Simulation summary

We ran r²SCAN on CsOs4P4Ra (space group P4/mmm) and found that its magnetic moment is 0.00 μB/atom. We ran PBE on kagome FeSn (space group P6/mmm) and found that its magnetic moment is 0.00 μB/atom. When Cr3GaO8Zn2 (space group R-3m) is calculated with r²SCAN, the magnetic moment is 0.00 μB/atom. We ran r²SCAN on MoFeP2 (space group P63/mmc) and found that its magnetic moment is 0.00 μB/atom. We ran r²SCAN on KCdP7 (space group P321) and found that its magnetic moment is 0.00 μB/atom. We ran r²SCAN on BBaLuO4 (space group P-6) and found that its magnetic moment is 0.00 μB/atom. We ran r²SCAN on AlScZn (space group Cmcm) and found that its magnetic moment is 0.00 μB/atom. We ran r2SCAN+rVV10 on AsTe2 (space group C2) and found that its magnetic moment is 0.00 μB/atom. We ran PBE on Na2AuH3 (space group R-3m) and found that its magnetic moment is 0.00 μB/atom. We ran r²SCAN on ordered K0.4Na0.6AuH3 (space group Fmmm) and found that its magnetic moment is 0.00 μB/atom. When Ba2CuSi (space group Cmcm) is calculated with r²SCAN, the magnetic moment is 0.00 μB/atom. When NaSbSeTe (space group Cm) is calculated with HSE06+D3, the magnetic moment is 0.00 μB/atom. When IO2Ta (space group Cmcm) is calculated with optB86b-vdW, the magnetic moment is 0.00 μB/atom. We ran r²SCAN on Cd2Tm2Zn15 (space group R-3m) (remark: 4f moments left out) and found that its magnetic moment is 0.00 μB/atom. When Ge3Hf2Te (space group Cmcm) is calculated with r²SCAN, the magnetic moment is 0.00 μB/atom. We ran r2SCAN+rVV10 on Sr3GeO (space group Pnma) and found that its magnetic moment is 0.00 μB/atom. We ran r²SCAN on HfSiY (space group I4/mmm) and found that its magnetic moment is 0.37 μB/atom. We ran r²SCAN on Fe5Sn (space group F-43m) and found that its magnetic moment is 2.09 μB/atom. When NaH4BO4 (space group Cc) is calculated with r2SCAN+rVV10, the magnetic moment is 0.00 μB/atom. When AuLi2PS4 (space group P1) is calculated with r²SCAN, the magnetic moment is 0.00 μB/atom. When CaCoMnO5 (space group P-1) is calculated with r2SCAN+U, the magnetic moment is 0.00 μB/atom. When CaFe2Cr3O8 (space group R-3m) is calculated with r²SCAN, the magnetic moment is 0.00 μB/atom. We ran r2SCAN+rVV10 on Pd4GaSi3 (space group R3) and found that its magnetic moment is 0.00 μB/atom. When Mg2Ni3Al (space group R-3m) is calculated with r²SCAN, the magnetic moment is 0.00 μB/atom.